DFT results

* alpha-Zr (P63/mmc): r2SCAN volume of the conventional unit cell 47.02 Å³, number of atoms in the cell 2
* fcc RuH: PET-MAD-S 1.6 (machine-learned potential) cell volume 62.78 Å³, number of atoms in the cell 8
* rhombohedral Cu4KAs2 (#166): r2SCAN+rVV10 conventional cell volume (hexagonal axes, 21 atoms) 367.5 Å³, volume per atom 17.50 Å³
* triclinic GdNaGe38Se32S8 (#1): r2SCAN conventional cell volume 1989 Å³, number of atoms in the cell 80
* orthorhombic GeSi3 (#31): r2SCAN unit cell volume (8 atoms) 165.5 Å³
* Mg3Hg2Te5 (R3m): PET-MAD-S 1.6 (machine-learned potential) unit-cell volume (hexagonal axes) 1034 Å³, number of formula units Z 3
* monoclinic YLaSeS (#8): PBEsol unit-cell volume 189.4 Å³, number of formula units Z 2
* hexagonal PdBi (#194): CHGNet 0.3.0 (machine-learned potential) volume of the conventional unit cell 92.88 Å³, number of atoms in the cell 4, volume per atom 23.22 Å³
* cubic AlMn3 (#225): SevenNet-l3i5 (machine-learned potential) (remark: not the ground state) volume of the conventional unit cell 186.4 Å³, number of formula units Z 4, volume per atom 11.65 Å³
* tetragonal Cu3NbMg2 (#123): r2SCAN+SOC cell volume V 89.83 Å³, number of atoms in the cell 6
* LaPt4Zn2Al (R-3m): PET-MAD-S 1.6 (machine-learned potential) unit cell volume (hexagonal axes) 415.5 Å³, number of atoms in the cell 24, volume per atom 17.31 Å³
* OsO2 (P42/mnm): r2SCAN unit-cell volume 63.72 Å³, number of formula units Z 2
* MnTi4(PO4)6 (R-3): r2SCAN volume of the unit cell (hexagonal axes, 105 atoms) 1334 Å³
* tetragonal CuNaC2 (#123): PBEsol unit cell volume 68.00 Å³, number of formula units Z 1
* La4Bi2AsTe (P2/m): r2SCAN conventional cell volume (8 atoms) 274.8 Å³
* trigonal MoV3Ta2C6 (#156): PET-OMAD-S (machine-learned potential) volume of the unit cell (Z = 1) 116.9 Å³, volume per atom 9.738 Å³
* trigonal Zn2CdTe3 (#156): r2SCAN conventional cell volume (6 atoms) 184.3 Å³
* rhombohedral Al3In4N7 (#160): PBEsol+D3(BJ) cell volume (hexagonal axes, Z = 3) 554.7 Å³
* ThCuTl (P63mc): r2SCAN unit cell volume (6 atoms) 142.6 Å³, volume per atom 23.77 Å³
* CrB-type NbB (#63): r2SCAN unit-cell volume 91.34 Å³, number of formula units Z 4
* tetragonal NbAg2LiS4 (#111): PET-OMat-S (machine-learned potential) unit-cell volume 223.2 Å³, number of formula units Z 1
* Ag8In3 (C2/m): PBEsol volume of the conventional unit cell 392.9 Å³, number of atoms in the cell 22, volume per atom 17.86 Å³
* B2 PdCu (Pm-3m): r2SCAN volume of the conventional unit cell (2 atoms) 26.47 Å³, volume per atom 13.24 Å³
* Pb2H2O2ClBr (P3m1): SCAN unit-cell volume 152.4 Å³, number of formula units Z 1
* tetragonal Au2CaSi2 (#139): PBEsol volume of the conventional unit cell 186.9 Å³, number of atoms in the cell 10, volume per atom 18.69 Å³
* rhombohedral SnTiZn2O6 (#146): PBE0+SOC cell volume V (hexagonal axes) 320.5 Å³, number of formula units Z 3
* monoclinic Sn4CoPd2 (#12): PBEsol conventional cell volume (Z = 2) 271.3 Å³, volume per atom 19.38 Å³
* triclinic Ba2Tl2GeSe5 (#2): r2SCAN conventional cell volume (Z = 4) 1283 Å³
* vacancy-ordered double perovskite TiK2Cl6 (#225): SevenNet-l3i5 (machine-learned potential) unit cell volume 1008 Å³, number of atoms in the cell 36, volume per atom 27.99 Å³
* orthorhombic InBr (#63): HSEsol unit cell volume (Z = 4) 247.8 Å³, volume per atom 30.98 Å³
* orthorhombic Ba5SiB2N6 (#44): r2SCAN+rVV10 unit cell volume 556.9 Å³, number of formula units Z 2, volume per atom 19.89 Å³
* monoclinic AlGaLi2O4 (#12): PBEsol volume of the conventional unit cell (16 atoms) 135.4 Å³